{"formula": "Pt₄Pd₃Ti", "sg": "I4/mmm", "xc": "linear response in LDA", "maximum Stoner factor": 0.65}